Computed values

As1 Ca1 K1 in #129
functional: WC
remark: doubtful
harmonic mean of the directional hole effective masses: 1.872 m₀

Ga1 In1 Se2 in #156, two-dimensional (2D) nanosheet, N = 2 layers
functional: LDA
harmonic mean of the directional hole effective masses: 2.732 m₀

Mg1 N3 Sb1 Zn1 in #8, 2/2 SL
functional: TASK
harmonic mean of the directional hole effective masses: 0.619 m₀

C6H8O4 in P1, at 3 GPa
functional: LDA
remark: doubtful: the cell's symmetry or starting geometry may have kept it from a lower structure
harmonic mean of the directional hole effective masses: 3.880 m₀